Simulation summary

When trigonal La3ThO5N in P-3m1 is calculated with hybrid DFT (HSE06) (remark: without LO-TO splitting), the highest-frequency Γ mode without LO–TO splitting is 608 cm-1.
When the dilute limit of Cu doping in CsCl-type HfRh is calculated with DFT (r2SCAN) (remark: it replaces Rh; with a chemical potential of -1.53 eV for the replaced atom), the solution energy relative to the elemental solute is -0.12 eV.